DFT results

Within DFT (r2SCAN), hexagonal PtSn is found to have a plasma frequency of 7.4 eV, an rms Fermi velocity √⟨v_F²⟩ of 1.12 ×10⁶ m/s, a logarithmic average phonon frequency ω_log of 10 meV, an Allen–Dynes root-mean-square phonon frequency ω_2 of 12 meV, an EPC constant λ × second moment of the phonon energy ⟨ω²⟩ of 55 meV² and a phonon energy at which the cumulative electron-phonon coupling λ(ω) reaches half its total of 8.8 meV.
Within rVV10, rhombohedral TiSTe (space group R-3m) (remark: without LO-TO splitting) is found to have a highest Γ-point phonon frequency of 336 cm-1.
rhombohedral arsenous iodide was studied in diffusion Monte Carlo on cohesion (with LDA's fixed nodes, against r2SCAN), where its change in cohesive energy on going from DFT to diffusion QMC equals 0.00 eV per atom.
The (10-11) surface of rhombohedral scandium iridium silicide ScIr3Si7 (space group R-3c) (a half-occupied layer of IrSi termination above Si, Si, IrSi and Sc) was studied in DFT (r2SCAN), where its outward displacement of the outermost Si atoms relative to the slab centre equals 0.00 Å and its outward displacement of the outermost Ir atoms relative to the slab centre equals -0.42 Å.
Within hybrid DFT (HSE06), W5MoN6 (space group P3m1) (-2% biaxial strain in the (0001) plane) is found to have a calculated band-gap energy of 0.00 eV.
LiDySe2 (space group R-3m) was studied in DFT (r2SCAN), where its strongest infrared line wavenumber equals 150 cm-1, its intensity of the strongest infrared line equals 852 km/mol, its infrared intensity sum equals 1595 km/mol and its maximum polar LO phonon wavenumber equals 314 cm-1.
Within r2SCAN with HSE06 band edges, S on In's site in CaIn2S4 (space group Cccm) (remark: further charges may be stable) is found to have a (0/-) thermodynamic transition level above the valence band edge of 1.26 eV and a (0/-) thermodynamic transition level below the conduction band edge of 1.85 eV.
the junction between Ge and In0.0625Ga0.9375As0.6875P0.3125 on a (110) Ge substrate was studied in HSE06 + SOC, where its band offset VBM(Ge) − VBM(In0.0625Ga0.9375As0.6875P0.3125) equals 0.677 eV, its calculated energy gap of Ge equals 0.716 eV and its calculated energy gap of In0.0625Ga0.9375As0.6875P0.3125 equals 1.454 eV.
Within DFT (r2SCAN), tetragonal potassium sodium palladium fluoride K2NaPdF6 (space group I4/mmm) is found to have a n(K 3p) per atom summed over filled states of 6.0, a K 3p-band center vs. VBM (occupied states) of -12.19 eV, a n(Pd 4d) per atom summed over filled states of 7.9, a Pd 4d-band center vs. VBM (occupied states) of -3.29 eV, a n(F 2p) per atom summed over filled states of 5.7 and a F 2p-band center vs. VBM (occupied states) of -3.82 eV.
Fe5IrSi2 (space group P-4m2) was studied in DFT (r2SCAN), where its shear modulus equals 65 GPa.
hexagonal Hf3Rh2Zn3 intermetallic (space group P-62m) was studied in DFT (r2SCAN), where its unscreened free-carrier plasma energy ħω_p equals 3.72 eV, its minimum unscreened ħω_p over polarizations equals 3.16 eV, its lowest plasmon frequency equals 15.00 eV, its plasmonic quality factor −ε_1/ε_2 at 633 nm equals 0.40, its fraction of incident sunlight absorbed by an opaque specimen equals 37 % and its visible light transmittance of a 10 nm film equals 28 %.
orthorhombic indium titanium oxide In2TiO3 (space group Pnma) was studied in r2SCAN+U, where its hole effective mass along the b axis equals 1.4 m_e, its m_h* along c equals 2.1 m_e and its hole effective mass along a equals 3.0 m_e.
orthorhombic HgZn2S2Se (space group Imm2) was studied in DFT (PBEsol), where its lowest ω_opt(Γ) (< 0 if imaginary) equals 32.29 cm-1.
Within DFT (PBEsol), joegoldsteinite (manganese thiochromite) is found to have an a-axis lattice constant of 9.859 Å. When it is measured, a = 10.129 Å (spinel).
In on Ga's site in InGa3N4 (space group P3m1) (site 1b at 1/3 2/3 0.74, in equilibrium with the phases into which the crystal would decompose) was studied in r2SCAN with HSE06 band edges, where its defect formation energy at mid-gap equals 0.10 eV.
trigonal antimony selenide bromide (space group P3m1) (P3m1 order with 12% unlike pairs) was studied in r2SCAN+D3(BJ), where its electronic DOS in a window of about ±0.4 eV centered on the Fermi energy equals 0.385 states/eV per atom and its energy difference ΔE with respect to the P63mc ordered configuration equals 171.3 meV per atom.
A Be(B) center in monoclinic Na2BeB2O5 (space group C2/c) was studied in r2SCAN with HSE06 band edges (remark: further charges may be stable), where its ZPL of the conduction-band-to-defect transition (initial charge state 0) equals 3.89 eV, its Franck-Condon shift d_FC for capture of an electron by a center of charge 0 equals 1.66 eV, its mean phonon energy ħω for electron capture at q = 0 equals 86 meV, its lower-bound Huang-Rhys factor for capture of an electron by the defect with charge 0 equals 19.4, its classical electron capture barrier ΔE_b (initial charge 0) equals 0.75 eV and its emission peak energy for radiative electron capture in charge state 0 equals 2.23 eV.
Within DFT (r2SCAN), trigonal silver gold tantalum sulfide AgAuTa2S4 (space group P-3m1) is found to have an Au–S nearest-neighbor distance of 2.33 Å, an Ag–S nearest-neighbor distance of 2.40 Å and a Ta–S nearest-neighbor distance of 2.46 Å.
hexagonal Hf6RuGa2 intermetallic (space group P-62m) was studied in DFT (r2SCAN), where its ε_2^inter(3 eV) equals 16 and its ε_2^inter(5 eV) equals 10.
Within r2SCAN+rVV10, tetragonal Tl2HgSiSe4 (space group I-42m) is found to have an E above hull of 0.0 meV per atom, an E_coh of 3.11 eV per atom, a mass per unit volume of 7.39 g/cm3 and an energy of formation including the spin-orbit interaction of -0.440 eV per atom. Experiment gives Tl2HgSiSe4 (I-42m) a density of 7.39 g/cm³ (tetragonal, X-ray density).
Within DFT (r2SCAN), hcp Re (space group P63/mmc) is found to have a K_0 of 388 GPa. In the lab, Re (P63/mmc) shows a bulk modulus of 368 GPa.
orthorhombic Fe14RuIr intermetallic (space group Cmmm) was studied in DFT (r2SCAN), where its cell volume per atom equals 12.2 Å³ per atom.
Within r2SCAN+rVV10, orthorhombic cesium iron selenide CsFe2Se3 (space group Cmcm) is found to have a formation energy from the elements of -0.82 eV per atom.
the C15 PrPt2(100)/B3 AlSb(100) interface, lattice match 2 was studied in r2SCAN+rVV10, where its shortest interatomic distance across the interface equals 2.34 Å and its interfacial dipole energy equals -1.50 eV.